DFT results

Calculations on KPtBi (Cmcm) with r²SCAN+rVV10 yield a volume of the conventional unit cell (12 atoms) of 360.1 Å³.

With SevenNet-0 (machine-learned potential), we obtain for tungsten monocarbide (Fm-3m) a volume of the conventional unit cell of 84.83 Å³, a number of formula units Z of 4 and a volume per atom of 10.60 Å³.

Calculations on Sr2Mg6Si3 (P-62m) with r²SCAN yield a volume of the conventional unit cell (11 atoms) of 269.4 Å³ and a volume per atom of 24.49 Å³.

With r²SCAN, we obtain for SrAgSbSe3 (P21/m) a volume of the conventional unit cell of 321.8 Å³, a number of atoms in the cell of 12 and a volume per atom of 26.82 Å³.

Calculations on Ti3VGa2N2 (P3m1) with GGA-PBEsol yield a volume of the conventional unit cell of 98.52 Å³ and a number of formula units Z of 1.

Calculations on iron dibromide (C2/m) with rVV10 (remark: not the ground state) yield a volume of the conventional unit cell (Z = 2) of 150.6 Å³.

With r²SCAN, we obtain for Hf5Ge2N4 (P-6m2) a volume of the conventional unit cell of 150.3 Å³ and a number of atoms in the cell of 11.

Calculations on Cu3AsTe4 (Fmm2) with PET-OMAD-S (machine-learned potential) yield a volume of the conventional unit cell of 834.5 Å³, a number of formula units Z of 4 and a volume per atom of 26.08 Å³.

With Stillinger-Weber (force field), we obtain for HgZn6S7 (R3m) a volume of the conventional unit cell (hexagonal axes) of 860.9 Å³ and a number of formula units Z of 3.

Calculations on ScCo2Ga2 (I4/mmm) with r²SCAN yield a volume of the conventional unit cell (Z = 2) of 148.3 Å³ and a volume per atom of 14.83 Å³.

Calculations on AuZn2 (Fm-3m) with GGA-PBEsol yield a volume of the conventional unit cell (Z = 4) of 214.9 Å³ and a volume per atom of 17.91 Å³.

Calculations on VP2O7 (P-1) with r²SCAN+U yield a volume of the conventional unit cell of 275.8 Å³ and a number of atoms in the cell of 20.

Calculations on Na2LiSbTe4 (I-4) with SevenNet-l3i5 (machine-learned potential) yield a volume of the conventional unit cell of 544.0 Å³ and a number of atoms in the cell of 16.

Calculations on elemental iron (Fm-3m) with GGA-PBE yield a volume of the conventional unit cell of 41.30 Å³ and a number of atoms in the cell of 4.

With r²SCAN, we obtain for BaV2PdO8 (P-3) a volume of the conventional unit cell (12 atoms) of 170.2 Å³ and a volume per atom of 14.18 Å³.

Calculations on BaPtAuBi2 (P2_1/m) with r²SCAN yield a volume of the conventional unit cell of 275.6 Å³, a number of formula units Z of 2 and a volume per atom of 27.56 Å³.